Calculated properties

Crystal & Symmetry & Case & Method & Remark & Result \\
\hline
ZrMoSi$_{2}$C$_{4}$ & No. 156 & P3m1 order with 40% unlike pairs & HSE06 & doubtful: the average over energy may be far from the value at the Fermi level itself, and can even change the other way & density of electronic states g(E) within roughly 0.4 eV on either side of the Fermi level 0.239 states/eV per atom \\
SrCa$_{2}$Au & No. 123 & neutral vacant strontium site, 32-atom cell & GGA-PBEsol & - & density of electronic states g(E) within roughly 0.4 eV on either side of the Fermi level 0.907 states/eV per atom \\
PbO$_{2}$ & No. 62 & - & LDA (VWN) & - & density of electronic states g(E) within roughly 0.4 eV on either side of the Fermi level 0.559 states/eV per atom \\
NbRuCoNi & Pmmm & - & r²SCAN & - & density of electronic states g(E) within roughly 0.4 eV on either side of the Fermi level 0.641 states/eV per atom; degree of spin polarisation around E$_{F}$ -27.59 %; maximum local spin moment 1.299 μ_B \\
NbS2 & P63/mmc & on the lattice of NbSe2 & HSE06+D3(BJ) & - & density of electronic states g(E) within roughly 0.4 eV on either side of the Fermi level 0.520 states/eV per atom \\
Hf$_{3}$Fe & No. 62 & - & LDA & - & density of electronic states g(E) within roughly 0.4 eV on either side of the Fermi level 1.070 states/eV per atom \\
Pd$_{2}$Te$_{3}$ & No. 148 & neutral nitrogen at an interstitial site, 40-atom cell & GGA-PBEsol & - & density of electronic states g(E) within roughly 0.4 eV on either side of the Fermi level 0.481 states/eV per atom \\
ZrWSn$_{2}$Se$_{6}$S$_{2}$ & No. 12 & - & r²SCAN & - & density of electronic states g(E) within roughly 0.4 eV on either side of the Fermi level 0.406 states/eV per atom; frequency of the highest optical mode at Γ in the computed cell 315.8 cm-1 \\
PtPdTe$_{3}$S & - & gold-for-platinum substitution in a sheet, 1 in 4 & LDA & - & density of electronic states g(E) within roughly 0.4 eV on either side of the Fermi level 0.475 states/eV per atom \\
ScZrIrAg & F-43m & - & optB88-vdW & - & density of electronic states g(E) within roughly 0.4 eV on either side of the Fermi level 0.777 states/eV per atom \\
Ru12AlGa2 & I4/m & - & HSE06 & - & density of electronic states g(E) within roughly 0.4 eV on either side of the Fermi level 0.821 states/eV per atom \\
AgAl5 & P3m1 & neutral B interstitial, 48-atom cell & GGA-PBEsol & - & density of electronic states g(E) within roughly 0.4 eV on either side of the Fermi level 0.371 states/eV per atom \\
TiNiSi-type TiPtGe & - & +1.5% shear strain between [001] and [100] & TM & doubtful: the average over energy may be far from the value at the Fermi level itself, and can even change the other way & density of electronic states g(E) within roughly 0.4 eV on either side of the Fermi level 0.449 states/eV per atom \\
Ca5Cu2In & Fmmm & Zn substituting for In, 1 in 4 & GAM & - & density of electronic states g(E) within roughly 0.4 eV on either side of the Fermi level 0.720 states/eV per atom \\
Co$_{7}$Pt & No. 225 & - & GGA-PBEsol & - & density of electronic states g(E) within roughly 0.4 eV on either side of the Fermi level 1.142 states/eV per atom; degree of spin polarisation around E$_{F}$ -61.60 %; maximum local spin moment 1.804 μ_B \\
Mo6RhGa & Pm-3 & - & TM & - & density of electronic states g(E) within roughly 0.4 eV on either side of the Fermi level 0.903 states/eV per atom \\